W2MoCrN4 [P-6m2] was studied in r2SCAN+rVV10, where its volume of the unit cell equals 76.05 Å³, its number of atoms in the cell equals 8 and its volume per atom equals 9.506 Å³.

Within r²SCAN, Ti<sub>3</sub>Si [I-4, tetragonal] is found to have a unit cell volume (32 atoms) of 520.6 Å³ and a volume per atom of 16.27 Å³.

Within rigid-ion Morse (force field), TiGe<sub>2</sub>SiO<sub>8</sub> [Cmmm, orthorhombic] is found to have a unit cell volume (24 atoms) of 225.5 Å³.

Ba<sub>2</sub>Ca<sub>2</sub>Sb<sub>2</sub>O [I4/mmm, tetragonal] was studied in HSE06, where its conventional cell volume equals 425.6 Å³ and its number of atoms in the cell equals 14.

Within CHGNet 0.3.0 (machine-learned potential), rhombohedral Sc2BiTiO6 [R3] is found to have a cell volume (hexagonal axes, 30 atoms) of 381.1 Å³.

Within HISS, FeGa [Pm-3m, cubic] (remark: doubtful: the run may have ended in a false, metastable or unconverged electronic or spin state) is found to have a unit cell volume (Z = 1) of 28.40 Å³.

Within PBEsol, Zr<sub>2</sub>Ir<sub>2</sub>FeNiAl<sub>2</sub> [P-4m2, tetragonal] is found to have a unit cell volume of 117.8 Å³, a number of formula units Z of 1 and a volume per atom of 14.73 Å³.

RbZnFeF<sub>6</sub> [Imma, orthorhombic] was studied in PBE+U, where its cell volume V (36 atoms) equals 583.9 Å³.

Within r²SCAN, LaN [F-43m] is found to have a cell volume V of 176.1 Å³, a number of formula units Z of 4 and a volume per atom of 22.01 Å³.

Ba<sub>3</sub>Ga<sub>4</sub>Sn<sub>2</sub> [C2/m, monoclinic] was studied in PBEsol, where its unit cell volume equals 539.3 Å³, its number of atoms in the cell equals 18 and its volume per atom equals 29.96 Å³.

CsBrF<sub>2</sub> [P6<sub>3</sub>/mmc, hexagonal] was studied in WC, where its volume of the conventional unit cell (Z = 2) equals 251.2 Å³.

Within PBE, MgSnN<sub>2</sub> (magnesium tin nitride) [R3m, rhombohedral] is found to have a unit cell volume (hexagonal axes) of 173.6 Å³ and a number of atoms in the cell of 12.

CoPtB<sub>2</sub> [C2/m, monoclinic] was studied in SG4, where its volume of the conventional unit cell equals 145.9 Å³ and its number of atoms in the cell equals 16.

InGaTe2 [P-6m2] was studied in PBE+D3(BJ), where its volume of the conventional unit cell equals 259.2 Å³ and its number of formula units Z equals 2.

bcc indium metal was studied in PBEsol, where its volume of the unit cell equals 51.57 Å³, its number of atoms in the cell equals 2 and its volume per atom equals 25.79 Å³.

Within LDA, Cd<sub>2</sub>MgSSe<sub>2</sub> [P-3m1, trigonal] is found to have a unit cell volume of 120.2 Å³, a number of formula units Z of 1 and a volume per atom of 20.04 Å³.

K<sub>2</sub>PbSeSO<sub>8</sub> [R3m, rhombohedral] was studied in r²SCAN, where its volume of the unit cell (hexagonal axes) equals 570.7 Å³ and its number of atoms in the cell equals 39.

CrPd<sub>2</sub>Cu [P4/mmm, tetragonal] was studied in r²SCAN, where its cell volume (Z = 1) equals 55.96 Å³.

HfSi<sub>2</sub>O<sub>6</sub> [C222, orthorhombic] was studied in PBE, where its cell volume V (Z = 2) equals 310.1 Å³ and its volume per atom equals 17.23 Å³.

Within optB88-vdW, tetragonal perovskite strontium zirconium trioxide is found to have a unit cell volume of 284.3 Å³ and a number of atoms in the cell of 20.

Within PBEsol, Mg<sub>5</sub>Ag<sub>6</sub>Al [Immm, orthorhombic] is found to have a volume of the conventional unit cell of 415.6 Å³ and a number of formula units Z of 2.

HfMoGe [Pnma, orthorhombic] was studied in SevenNet-l3i5 (machine-learned potential), where its unit cell volume equals 207.8 Å³ and its number of formula units Z equals 4.

Within r²SCAN, double perovskite LiLa<sub>2</sub>NbO<sub>6</sub> is found to have a unit cell volume of 257.2 Å³ and a number of atoms in the cell of 20.

Y<sub>2</sub>Pt<sub>2</sub>Sn [Immm, orthorhombic] was studied in r2SCAN+rVV10, where its cell volume V (Z = 2) equals 216.9 Å³.